HSE06 + SOC run on tetragonal SnHg2Se4 [I-4, #82] finished: undoped Seebeck coefficient (a, 600 K) = -564 μV/K, undoped Seebeck coefficient (a, 900 K) = -378 μV/K, undoped Seebeck coefficient (c, 600 K) = -565 μV/K, undoped Seebeck coefficient (c, 900 K) = -370 μV/K
HSE06 + SOC run on bulk Janus 3R-molybdenum sulfoselenide finished: undoped Seebeck coefficient (a, 900 K) = -64 μV/K, undoped Seebeck coefficient (c, 900 K) = -77 μV/K
HSE06 + SOC run on Sr2GaGeP [P21/m] finished: undoped Seebeck coefficient (third, 900 K) = -25 μV/K
r2SCAN + SOC run on hexagonal tungsten(IV) sulfide [P-6m2, #187] (remark: The undoped crystal's own electrons and holes change the coefficient by 10 μV/K or more up to 10¹⁸ per cm³ at 900 K, and the second set's often at heavier doping and lower temperature too. Those values hang on the gap, and on giving electrons and holes the same relaxation time. r2SCAN usually makes a gap too narrow. HSE06 gives these bands a gap of 1.59 eV) finished: undoped Seebeck coefficient (a, 900 K) = -129 μV/K
HSE06 + SOC run on monoclinic silicon monotelluride [Cm, #8] finished: undoped Seebeck coefficient (best conducting, 600 K) = -240 μV/K, undoped Seebeck coefficient (best conducting, 900 K) = -191 μV/K, undoped Seebeck coefficient (second, 600 K) = -132 μV/K, undoped Seebeck coefficient (second, 900 K) = -50 μV/K, undoped Seebeck coefficient (third, 600 K) = -194 μV/K, undoped Seebeck coefficient (third, 900 K) = -234 μV/K
HSE06 + SOC run on Ca4AsNSe [I4mm] finished: undoped Seebeck coefficient (a, 900 K) = -351 μV/K
HSE06 + SOC run on Li2AgGe [R-3m] finished: undoped Seebeck coefficient (300 K) = 3 μV/K, undoped Seebeck coefficient (600 K) = 6 μV/K, undoped Seebeck coefficient (900 K) = 9 μV/K
HSE06 + SOC run on tetragonal ordered Cd0.5Zn0.5SnAs2 [I-4, #82] finished: undoped Seebeck coefficient (a, 300 K) = -613 μV/K, undoped Seebeck coefficient (a, 600 K) = -291 μV/K, undoped Seebeck coefficient (a, 900 K) = -187 μV/K, undoped Seebeck coefficient (c, 300 K) = -605 μV/K, undoped Seebeck coefficient (c, 600 K) = -285 μV/K, undoped Seebeck coefficient (c, 900 K) = -181 μV/K